First-principles data

Task: estimate the r²SCAN+rVV10 and r²SCAN result for Ba3SnS4 (Pmm2).
Answer: hole Frohlich coupling 2.56, hole polaron binding 67 meV, hole polaron mass 1.2 m_e and mean longitudinal polar phonon 25 meV

Task: estimate the DFT (r2SCAN) result for WO5Se (No. 9).
Answer: hole Frohlich coupling 4.25, hole polaron binding 275 meV and mean longitudinal polar phonon 62 meV